Computed values

compound, space group, expt., functional, result
Na2LiInSb2, Ibam, -, r2SCAN+rVV10, Sb-site Vzz -23.0 ×10²¹ V/m²; η of the EFG at Sb 0.13; magnitude of the Sb quadrupole coupling constant 301 MHz; position of the highest-frequency peak in the antimony NQR spectrum 90.1 MHz
AlPO4 (aluminum orthophosphate), I-4, "AlPO4 (berlinite, P3121): density 2.58 g/cm³", r2SCAN+rVV10, volumetric mass density 1.81 g cm⁻³; energy relative to competing phases 46 meV per atom; E_coh 5.96 eV per atom
Tl4Nd3BiS8, R-3m, -, r2SCAN+rVV10, electron effective mass 0.43 m₀
B5N4Sb, I-4m2, -, GGA-PBEsol, mean atomic volume 8.2 A^3/atom